HSE06 run on barium copper sulfide fluoride (#129), (100) surface, terminated by BaCuSF over BaCuSF, from the bulk band edges finished: surface electron affinity = 0.92 eV
r2SCAN+U run on Mg2Co3O8 (#2), (011) surface, terminated by O over O and MgCo, from the bulk band edges finished: surface electron affinity = 5.49 eV